{"compound": "orthorhombic beryllium silicon nitride", "method": "r2SCAN+rVV10", "total spin moment [μB/formula unit]": 0.00}
{"compound": "WBr3Cl", "space_group": "P-1", "method": "r2SCAN+U+rVV10", "total spin moment [μB/formula unit]": 0.00}
{"compound": "CaMg3B4", "space_group": "P-6m2", "method": "GGA-PBEsol", "total spin moment [μB/formula unit]": 0.00}
{"compound": "stannous sulfide (SnS)", "space_group": "Ama2", "method": "vdW-DF3-opt2", "total spin moment [μB/formula unit]": 0.00}
{"compound": "BaSn2As2", "space_group": "R-3m", "method": "r2SCAN+rVV10", "total spin moment [μB/formula unit]": 0.00}
{"compound": "ScNi3As2", "space_group": "C2/m", "method": "DFT-LDA", "total spin moment [μB/formula unit]": 0.00}
{"compound": "Hf3ZrN4", "space_group": "Pm-3m", "method": "r²SCAN", "total spin moment [μB/formula unit]": 0.00}
{"compound": "Mg3In2S6", "space_group": "R3", "method": "r²SCAN", "total spin moment [μB/formula unit]": 0.00}
{"compound": "Fe2AlB2", "space_group": "Cmmm", "method": "r²SCAN", "total spin moment [μB/formula unit]": 2.99}
{"compound": "NaCaAl4", "space_group": "F-43m", "method": "r²SCAN", "total spin moment [μB/formula unit]": 0.00}
{"compound": "Tl2TaO4", "space_group": "I4/mmm", "method": "r²SCAN", "remark": "the magnetic order is undecided", "total spin moment [μB/formula unit]": 0.29}
{"compound": "CaGe4O9", "space_group": "C2", "method": "r²SCAN", "total spin moment [μB/formula unit]": 0.00}
{"compound": "NaBi2Cl3", "space_group": "P6/mmm", "method": "r²SCAN", "total spin moment [μB/formula unit]": 0.00}
{"compound": "Ag2SnSe2S", "space_group": "Cmc21", "method": "r2SCAN+rVV10", "total spin moment [μB/formula unit]": 0.00}
{"compound": "Li2PdCl6", "space_group": "R-3", "method": "vdW-DF-cx", "total spin moment [μB/formula unit]": 0.00}
{"compound": "Ti3Ir2ZnO", "space_group": "Fd-3m", "method": "r²SCAN", "total spin moment [μB/formula unit]": 0.00}